Simulation summary

Crystal & Symmetry & Functional & Remark & Result \\
\hline
monoclinic LuAl3O6 & #15 & r2SCAN+rVV10 & - & density 5.62 g/cm³; energy above competing phases 55 meV/atom; cohesive energy 6.77 eV/atom \\
Ga2ZrO3 & P4/nmm & r2SCAN meta-GGA & - & density 5.73 g/cm³; energy above competing phases 187 meV/atom; cohesive energy 5.59 eV/atom; states at Fermi level 0.08 per eV per atom \\
pyrochlore Cu2Hg2SF6 & - & r2SCAN meta-GGA & - & density 7.23 g/cm³ \\
monoclinic AgFeO(SeO3) & #14 & r2SCAN+U+rVV10 & - & density 5.84 g/cm³; energy above competing phases 73 meV/atom \\
rhombohedral MoNS & #166 & r2SCAN+rVV10 & - & density 5.76 g/cm³; energy above competing phases 90 meV/atom; cohesive energy 5.28 eV/atom \\
orthorhombic LuCu & #62 & r2SCAN+rVV10 & - & density 10.18 g/cm³; energy above competing phases 16 meV/atom; cohesive energy 4.62 eV/atom; states at Fermi level 0.65 per eV per atom \\
monoclinic Pd5Pb3 & #15 & r2SCAN meta-GGA & - & density 12.63 g/cm³; energy above competing phases 10 meV/atom; cohesive energy 3.91 eV/atom; states at Fermi level 0.54 per eV per atom \\
glassy Ge0.38Sb0.06Te0.29Se0.27 & - & r2SCAN+rVV10 & a learned potential made the glass & density 5.162 g/cm³; Young's modulus 26.222 GPa; mean coordination 2.833; mean bond length 2.590 Å; formation energy -0.051 eV/atom \\
orthorhombic strontium tellurate (SrTeO4) & #60 & r2SCAN+rVV10 & - & density 5.08 g/cm³; energy above competing phases -91 meV/atom; cohesive energy 4.65 eV/atom \\
rhombohedral Zr2Fe3Co & #166 & r2SCAN+rVV10 & - & density 7.74 g/cm³; energy above competing phases 23 meV/atom; cohesive energy 5.49 eV/atom; states at Fermi level 0.69 per eV per atom \\
monoclinic HfTa2 & #12 & r2SCAN meta-GGA & - & density 15.47 g/cm³; energy above competing phases 106 meV/atom; cohesive energy 7.33 eV/atom; states at Fermi level 1.15 per eV per atom \\
Ti4WC5 & I4/m & r2SCAN meta-GGA & - & density 7.15 g/cm³; energy above competing phases 4 meV/atom; cohesive energy 7.32 eV/atom; states at Fermi level 0.26 per eV per atom \\